With r²SCAN+SOC, we obtain for YAgSi in P63/mmc a cell volume of 124.3 Å³ and a number of atoms in the cell of 6. With r²SCAN, we obtain for PtBiS in P2$_1$3 a cell volume (Z = 4) of 256.8 Å³. With HSE, we obtain for CmO in Fm$\bar{3}$m (remark: not the ground state) a cell volume (8 atoms) of 122.6 Å³. With r²SCAN+rVV10, we obtain for Zn$_3$Pt$_2$Nb in P4/mmm a cell volume of 87.46 Å³ and a number of atoms in the cell of 6. Calculations on Ni$_2$Ti$_3$MgB$_4$ in Pmmm with r²SCAN yield a cell volume (Z = 1) of 105.7 Å³ and a volume per atom of 10.57 Å³. With r²SCAN+rVV10, we obtain for ZrSi$_2$N$_4$ in P$\bar{3}$m1 a cell volume of 77.14 Å³ and a number of formula units Z of 1. With PET-OMat-S (machine-learned potential), we obtain for Pb$_3$Mg$_2$SSe$_4$ in R3m a cell volume (hexagonal axes) of 1001 Å³, a number of formula units Z of 3 and a volume per atom of 33.36 Å³. Calculations on Bi$_2$VSr in I4/mmm with GGA-PBEsol yield a cell volume of 463.3 Å³ and a number of atoms in the cell of 16. Calculations on Ca2SiTe3Se in Amm2 with mBEEF yield a cell volume of 466.0 Å³ and a number of formula units Z of 2. Calculations on AgCoY in Cmcm with r²SCAN yield a cell volume of 235.8 Å³ and a number of atoms in the cell of 12. With r²SCAN, we obtain for InCaP in P3m1 a cell volume (Z = 1) of 78.09 Å³. With r²SCAN, we obtain for NiBa$_5$O$_2$ in C2/m a cell volume (96 atoms) of 4308 Å³ and a volume per atom of 44.88 Å³. With GGA-PBEsol, we obtain for TaBaO$_3$ in Pm$\bar{3}$m a cell volume of 67.55 Å³ and a number of atoms in the cell of 5. With GGA-PBEsol, we obtain for In$_3$Co$_4$Mn in R$\bar{3}$m a cell volume (hexagonal axes, Z = 3) of 329.3 Å³ and a volume per atom of 13.72 Å³. With r²SCAN+U, we obtain for CdV$_2$P$_4$O$_{14}$ in P$\bar{1}$ a cell volume of 250.1 Å³, a number of formula units Z of 1 and a volume per atom of 11.91 Å³. Calculations on La2Sn2O7 in C2/m with r²SCAN+rVV10 yield a cell volume of 389.0 Å³ and a number of formula units Z of 2. With RPBE, we obtain for rock-salt CaO a cell volume of 116.9 Å³ and a number of atoms in the cell of 8. With OFR2, we obtain for ZnMgTe$_2$ in P$\bar{3}$1m a cell volume of 291.5 Å³, a number of formula units Z of 3 and a volume per atom of 24.29 Å³. Calculations on ZnHgCdTe$_3$ in P3m1 with MACE-MPA-0 (machine-learned potential) yield a cell volume of 207.1 Å³ and a number of formula units Z of 1. With vdW-DF3-opt2, we obtain for Cs2CO3 in P21/c a cell volume of 490.6 Å³ and a number of formula units Z of 4. With r²SCAN, we obtain for CaCs$_2$I$_3$Cl in Immm a cell volume (Z = 2) of 651.8 Å³. With r²SCAN, we obtain for WNb$_2$HfC$_4$ in R3m a cell volume (hexagonal axes, 24 atoms) of 270.5 Å³. Calculations on ThNa$_2$Br$_5$Cl in Cm with HSE06+D3(BJ) yield a cell volume of 555.7 Å³ and a number of formula units Z of 2. Calculations on WO$_2$ in Pna2$_1$ with r²SCAN+U yield a cell volume (Z = 12) of 392.8 Å³ and a volume per atom of 10.91 Å³. Calculations on Zr$_{15}$GeO$_{32}$ in P1 with r²SCAN yield a cell volume of 562.6 Å³ and a number of formula units Z of 1. Calculations on Li$_{10}$Ge$_5$IrO$_{18}$ in C2 with r²SCAN yield a cell volume of 613.4 Å³ and a number of formula units Z of 2. Calculations on TiO2 in P3121 with PET-OMAD-S (machine-learned potential) yield a cell volume of 176.4 Å³ and a number of formula units Z of 3. Calculations on Sn3GeO8 in C222 with HSE yield a cell volume of 304.4 Å³ and a number of formula units Z of 2. Calculations on CdTl$_2$Te$_2$ in R$\bar{3}$m with r²SCAN+rVV10 yield a cell volume (hexagonal axes, Z = 3) of 474.8 Å³ and a volume per atom of 31.65 Å³. Calculations on WNbS$_3$Se in P3m1 with HSE06+D3(BJ) yield a cell volume of 107.8 Å³ and a number of formula units Z of 1. Calculations on LaRuPbSi in P21/m with vdW-DF3-opt1 yield a cell volume (8 atoms) of 177.0 Å³ and a volume per atom of 22.12 Å³. With PET-OMat-S+D3(BJ) (machine-learned potential), we obtain for AsSeBr in P3m1 a cell volume of 77.47 Å³, a number of atoms in the cell of 3 and a volume per atom of 25.82 Å³.